Computed values

Immm V3B4(112) on P6/mmm CoSn(10-10) was studied in r²SCAN+rVV10, where its work of separation equals 3.10 J/m², its shortest interatomic distance across the interface equals 1.85 Å and its Φ(film) − Φ(substrate) equals 0.44 eV.
Within r²SCAN+rVV10, R-3m NaLuS2(10-14) on Pnma YScO3(001) is found to have a work of separation of 1.09 J/m², a shortest interatomic distance across the interface of 2.07 Å and an interface dipole of -0.105 eV.
Within r²SCAN+rVV10, cubic ScPt<sub>3</sub> (100) grown on orthorhombic HfSi<sub>2</sub> (010), fit 4 is found to have a work of separation of 4.56 J/m², a shortest interatomic distance across the interface of 2.51 Å and a Φ(film) − Φ(substrate) of 1.05 eV.
Within r²SCAN+rVV10, C-type Lu<sub>2</sub>O<sub>3</sub> (110) grown on cubic ZnS (110) is found to have a work of separation of 1.50 J/m², a shortest interatomic distance across the interface of 1.94 Å and an interface dipole of -2.36 eV.